| compound | space group | theory | result |
|---|---|---|---|
| Ba2RhAgN | P4/mmm | r2SCAN+rVV10 | closest Rh–N contact distance 1.90 Å; closest Ba–N contact distance 2.86 Å; closest Ba–Ag contact distance 3.43 Å |
| manganese niobium telluride (MnNb2Te6) | C2/m | r2SCAN+rVV10 | closest Mn–Te contact distance 2.69 Å; closest Nb–Te contact distance 2.77 Å |
| Au9Ga2Bi intermetallic | P6/mmm | r2SCAN | closest Au–Ga contact distance 2.56 Å; NN Bi–Bi separation 3.25 Å |
| CsPrSiTe4 | P21/m | r2SCAN+rVV10 | closest Si–Te contact distance 2.49 Å; closest Pr–Te contact distance 3.20 Å; closest Cs–Te contact distance 3.72 Å |
| rubidium sodium cobalt bromide (Rb3NaCo2Br8) | P-3m1 | r2SCAN+U+rVV10 | closest Co–Br contact distance 2.36 Å; closest Na–Br contact distance 2.84 Å; closest Rb–Br contact distance 3.25 Å |
| cesium lithium chloride (CsLi2Cl3) | Pbcn | r2SCAN+rVV10 | closest Li–Cl contact distance 2.30 Å; closest Cs–Cl contact distance 3.51 Å |
| TaAs | I41md | r2SCAN | closest Ta–As contact distance 2.61 Å |
| Sr3Ag4Ga2 intermetallic | C2/m | r2SCAN | closest Ag–Ga contact distance 2.66 Å; closest Sr–Ag contact distance 3.25 Å |
| RbPbIF2 | Cmcm | r2SCAN | closest Pb–F contact distance 2.37 Å; closest Rb–F contact distance 2.79 Å; closest Rb–I contact distance 3.61 Å |
| Zr3Ta4 intermetallic | I4/mmm | r2SCAN | NN Ta–Ta separation 2.78 Å; closest Zr–Ta contact distance 3.02 Å |
| Ta5N6 | P63/mcm | r2SCAN | closest Ta–N contact distance 2.13 Å |
| potassium nickel protactinium telluride (KNiPaTe3) | P21/m | r2SCAN+rVV10 | closest Ni–Te contact distance 2.53 Å; closest Pa–Te contact distance 2.92 Å; closest K–Te contact distance 3.49 Å |